Computed values

At the r2SCAN+rVV10 level, C15 ZrV2 in Fd-3m shows a unit cell volume (Z = 8) of 403.7 Å³. At the r²SCAN level, Cr6Ge3Sb2SiTi6 in P-6, #174 shows a unit cell volume of 286.0 Å³ and a number of atoms in the cell of 18. At the r²SCAN level, Co6TaW in P-6m2, #187 shows a unit cell volume of 91.32 Å³ and a number of atoms in the cell of 8. At the SevenNet-0 (machine-learned potential) level, Bi2Cd3 in Pn-3m, #224 shows a volume of the unit cell of 346.0 Å³, a number of formula units Z of 2 and a volume per atom of 34.60 Å³. At the AM05 level, cubic perovskite BaNbO3 in Pm-3m (remark: doubtful: the pseudopotential, basis or grid may have caused an error) shows a volume of the conventional unit cell (Z = 1) of 68.94 Å³ and a volume per atom of 13.79 Å³. At the GGA-PBE level, B11 AuTi in P4/nmm, #129 shows a conventional cell volume of 68.49 Å³ and a number of formula units Z of 2. At the EAM (force field) level, CoFePd2 in Pmmm, #47 shows a volume of the unit cell of 52.98 Å³, a number of formula units Z of 1 and a volume per atom of 13.25 Å³. According to PBE+D3(BJ), SSeZr in P3m1, #156 has a unit cell volume (3 atoms) of 68.83 Å³. According to GGA-PBEsol, MgSe2 in C2/c, #15 has a volume of the unit cell (12 atoms) of 289.7 Å³. At the AM05 level, tetragonal BaO3Ti in P4mm, #99 shows a conventional cell volume (Z = 1) of 64.14 Å³. According to vdW-DF-cx, IrO3Sr2 in Immm, #71 has a conventional cell volume (12 atoms) of 180.2 Å³. According to r2SCAN+rVV10, Cl2SiTe2Zr4 in I4/mmm, #139 has a unit cell volume (36 atoms) of 878.0 Å³. According to rev-vdW-DF2, chalcopyrite As2CdGe has a unit-cell volume of 411.5 Å³ and a number of formula units Z of 4. According to EAM (force field), AgNiTi4 in Cmmm, #65 (remark: doubtful: it relaxed to a cell whose proportions differ from the given one's by over 8%) has a volume of the unit cell (Z = 2) of 201.5 Å³ and a volume per atom of 16.79 Å³. At the r2SCAN+U level, F6MgNiZn in P-31c, #163 shows a unit-cell volume (Z = 2) of 196.7 Å³ and a volume per atom of 10.93 Å³. At the r²SCAN level, CaRh2In in R-3m shows a cell volume V (hexagonal axes, Z = 3) of 270.7 Å³. According to r²SCAN, Cu2O5Ti2 in P-1, #2 has a volume of the conventional unit cell of 141.1 Å³ and a number of atoms in the cell of 9. According to GGA-PBE, BaSrPb2O6 in Imm2 has a unit cell volume of 322.5 Å³ and a number of atoms in the cell of 20. According to r²SCAN, EuIrPt in Imma, #74 has a cell volume of 225.8 Å³, a number of formula units Z of 4 and a volume per atom of 18.82 Å³. At the HSE03+SOC level, In2Ir2MgNiZr3 in Amm2, #38 shows a volume of the unit cell (18 atoms) of 327.8 Å³. At the GGA-PBEsol level, As2BaCa in P-6m2, #187 shows a cell volume V of 121.7 Å³ and a number of atoms in the cell of 4. According to r²SCAN, Au2PbSb in P4/mmm has a conventional cell volume (4 atoms) of 97.38 Å³. At the r2SCAN+rVV10 level, IrAsO4 in P21/c shows a unit cell volume (Z = 2) of 119.4 Å³ and a volume per atom of 9.950 Å³. At the GGA-PBEsol level, Al5BaPd2 in Immm, #71 shows a unit cell volume of 310.6 Å³ and a number of formula units Z of 2. According to PBE+rVV10L, Ni has a volume of the unit cell (4 atoms) of 42.96 Å³. At the GGA-PBE level, NbP in Fm-3m, #225 shows a unit cell volume (Z = 4) of 130.2 Å³. According to r²SCAN, CdHg3O4 in P-43m, #215 has a volume of the unit cell of 139.7 Å³ and a number of formula units Z of 1. At the rev-vdW-DF2 level, LaRuSi3 in I4mm, #107 shows a cell volume V of 181.2 Å³, a number of atoms in the cell of 10 and a volume per atom of 18.12 Å³. At the DFT-LDA level, Rh3Ru in I4/mmm, #139 shows a cell volume V of 105.5 Å³ and a number of atoms in the cell of 8. At the r²SCAN level, Cu2HfSi4Ti in P4mm, #99 shows a unit cell volume of 114.6 Å³ and a number of formula units Z of 1. According to GGA-PBEsol, Au2BiInSn in C2/m, #12 has a cell volume V of 491.6 Å³, a number of formula units Z of 4 and a volume per atom of 24.58 Å³. At the GGA-PBEsol level, Ga4LaNiRu2 in R-3m, #166 shows a cell volume V (hexagonal axes) of 397.4 Å³ and a number of formula units Z of 3.